First-principles data

C14H14N2S3 (No. 2) by r2SCAN+rVV10 -> energy offset between the first and second valence bands 0.12 eV
BiSeAt (P3m1) by r2SCAN+rVV10 -> energy offset between the first and second valence bands 0.26 eV
potassium fluoride (No. 225) by r²SCAN -> energy offset between the first and second valence bands 0.00 eV
AlCaSiH (No. 156) by r²SCAN -> energy offset between the first and second valence bands 0.30 eV
C24H20Br2N2O4 (P-1) by r2SCAN+rVV10 -> energy offset between the first and second valence bands 0.00 eV
K3IrC6N6 (No. 60) by r²SCAN -> energy offset between the first and second valence bands 0.00 eV
Ga2HgO4 (No. 227) by r²SCAN -> energy offset between the first and second valence bands 0.00 eV
Na2BO2(OH) (Pnma) by r²SCAN -> energy offset between the first and second valence bands 0.00 eV
HoHP4O12 (No. 14) by r²SCAN -> energy offset between the first and second valence bands 0.00 eV
wurtzite zinc telluride by r2SCAN+rVV10 -> energy offset between the first and second valence bands 0.00 eV
CdSb2O6 (P-31m) by r²SCAN -> energy offset between the first and second valence bands 0.05 eV
VZnNaO4 (No. 82) by r²SCAN -> energy offset between the first and second valence bands 0.15 eV
TiK2Br2Cl4 (No. 139) by r2SCAN+rVV10 -> energy offset between the first and second valence bands 0.00 eV
magnesium boron nitride (No. 123) by r²SCAN -> energy offset between the first and second valence bands 1.67 eV
Sr6PN2F3 (C2/m) by r²SCAN -> energy offset between the first and second valence bands 0.05 eV
SnScNaCl6 (No. 163) by r2SCAN+rVV10 -> energy offset between the first and second valence bands 0.56 eV
C10H10ClNO (P21) by r2SCAN+rVV10 -> energy offset between the first and second valence bands 0.00 eV
RuSeS (No. 43) by r²SCAN -> energy offset between the first and second valence bands 0.00 eV
BaUO2(PO4)F (P21/c) by r²SCAN -> energy offset between the first and second valence bands 0.00 eV
cubic zirconium dioxide (No. 225) by r²SCAN -> energy offset between the first and second valence bands 1.31 eV
Hg3Cu6Sb4S12 (No. 146) by r²SCAN -> energy offset between the first and second valence bands 0.00 eV
RbCd2GaO4 (I-42m) by r²SCAN -> energy offset between the first and second valence bands 0.10 eV
Ag2CaF8 (No. 15) by r²SCAN -> energy offset between the first and second valence bands 0.00 eV
SmSeO3Cl (No. 62) by r²SCAN -> energy offset between the first and second valence bands 0.00 eV